crystal; space group; functional; result
C12H20N2O2; C2/c, No. 15; r²SCAN+rVV10; hole mass (at 5° from c) 15 m_e
Sr2YbRuO6; P21/c, No. 14; DFT-r2SCAN; "hole mass (at 10° from the normal to the ab plane) 8.3 m_e; hole mass (at 10° from a) 21 m_e; hole mass (along b) 22 m_e"
Sr2MgMoO6; C2/m, No. 12; DFT-r2SCAN; "hole mass (along b) 1.6 m_e; hole mass (along c) 1.7 m_e; hole mass (normal to the bc plane) 6.9 m_e"
C7H11N3O2S; P-1; r²SCAN+rVV10; "hole mass (at 4° from a) 1.9 m_e; hole mass (at 3° from the normal to the ac plane) 5.3 m_e; hole mass (at 10° from c) 18 m_e"
NaTl3Be2Cl8; P-3m1, No. 164; r²SCAN+rVV10; "hole mass (in the ab plane) 4.1 m_e; hole mass (along c) 0.65 m_e"
Na2Ni2NpSe4; P-1, No. 2; DFT-r2SCAN; "hole mass (at 2° from [1−10]) 1.4 m_e; hole mass (at 34° from [10−1]) 3.3 m_e; hole mass (at 20° from the normal to the ab plane) 8.0 m_e"
C14H11ClN4O2S; P-1, No. 2; r²SCAN+rVV10; "hole mass (at 7° from [11−1]) 7.3 m_e; hole mass (at 13° from a) 37 m_e"
LiPdCrO4; Imma, No. 74; r²SCAN+U; "hole mass (along a) 1.9 m_e; hole mass (along b) 4.3 m_e"
ordered Mg0.25Hg0.75Te; Pmn21, No. 31; r²SCAN+rVV10; "hole mass (along a) 0.70 m_e; hole mass (along b) 0.76 m_e; hole mass (along c) 1.1 m_e"
KBaNbSe4; P21/m, No. 11; r²SCAN+rVV10; "hole mass (along b) 0.50 m_e; hole mass (at 6° from [10−1]) 1.8 m_e; hole mass (at 7° from [101]) 8.5 m_e"
Ba2CaNi3F12; R-3m; r²SCAN+U; "hole mass (in the ab plane) 2.2 m_e; hole mass (along c) 23 m_e"
Li4TlBiO6; C2; DFT-r2SCAN; "hole mass (at 17° from the normal to the ab plane) 1.9 m_e; hole mass (along b) 2.5 m_e; hole mass (at 17° from a) 4.9 m_e"
C14H11N3O5; P-1; r²SCAN+rVV10; "hole mass (at 21° from [11−1]) 1.8 m_e; hole mass (at 8° from [011]) 8.7 m_e; hole mass (at 27° from [1−11]) 32 m_e"
Mg7NiO8; P4/mmm, No. 123; r²SCAN+U; "hole mass (in the ab plane) 2.3 m_e; hole mass (along c) 3.5 m_e"
GeSbF5; P1, No. 1; r²SCAN+rVV10; "hole mass (at 11° from [1−11]) 4.2 m_e; hole mass (at 15° from [10−1]) 5.1 m_e; hole mass (at 14° from [111]) 9.3 m_e"